Simulation summary

formula, symmetry, theory, computed E_g [eV]
tetragonal Ba2Br3Cl, "P-4m2, no. 115", HSE06, 5.89
Ba4RhI4, C2/m, r2SCAN+rVV10, 0.00
triclinic Al2Ga2In2SbAs5, "P1, no. 1", SCAN0, 1.99
K2OsO2Br4, I4/mmm, HSE06, 2.94